Calculations on Y2BiO2 (space group I4/mmm) with r2SCAN meta-GGA yield a field gradient Vzz (Y) of 5.46 ×10²¹ V/m², a field gradient's asymmetry (Y) of 0.00, a field gradient Vzz (Bi) of -81.6 ×10²¹ V/m², a field gradient's asymmetry (Bi) of 0.00, a quadrupole coupling size (Bi) of 832 MHz and a highest NQR line (Bi) of 139 MHz.

With r2SCAN+rVV10, we obtain for AuPt2Ba6 (space group P-31m, No. 162) a plasma frequency of 2.66 eV, a rms Fermi velocity of 4.36 ×10⁵ m/s, a resistivity times mean free path of 32.1 ×10⁻¹⁶ Ω m², a lowest plasma frequency of 2.53 eV, a highest plasma frequency of 2.91 eV and a resistivity times mean free path along best axis of 25.9 ×10⁻¹⁶ Ω m².

With r2SCAN meta-GGA, we obtain for PtIr4V5 (space group P4/mmm, No. 123) an elastic constant (C11) of 500 GPa, an elastic constant (C12) of 105 GPa, an elastic constant (C13) of 206 GPa, an elastic constant (C33) of 436 GPa, an elastic constant (C44) of 153 GPa and an elastic constant (C66) of 65.2 GPa.

Calculations on Cu2Si2AsP3 (space group C2, No. 5) with r2SCAN meta-GGA yield an elastic constant (C11) of 148 GPa, an elastic constant (C12) of 82.1 GPa, an elastic constant (C13) of 68.7 GPa, an elastic constant (C22) of 101 GPa, an elastic constant (C23) of 85.0 GPa and an elastic constant (C33) of 150 GPa.

Calculations on a S-on-Si antisite defect in CdAg4Si2S7 (space group Cc, No. 9) (Wyckoff 4a (0.14, 0.19, 0.72), at the chemical potential limit that most favors the defect) with r2SCAN with HSE06 band edges (remark: further charges may be stable) yield a formation energy with Fermi level in mid gap of 1.19 eV.

With r2SCAN meta-GGA, we obtain for Co2Cr2V2LiB12 (space group Immm, No. 71) a largest atomic moment of 1.63 μB, a magnetisation of 0.00 T, a size of the spin polarisation at Fermi level of 0.00 % and a lead of parallel spins over the best other order of -88 meV per magnetic atom.

Calculations on amorphous Sb9Se91 with r2SCAN+rVV10 (remark: a learned potential made the glass) yield a density of 4.45 g/cm³.

With r2SCAN with hybrid band edges, we obtain for the a-Ta0.6Sm0.4O2.1/GaN insulator-semiconductor interface (remark: a learned potential made the glass; this method failed a lab check: barrier for electrons; 4f levels left out) an electron barrier of 1.533 eV.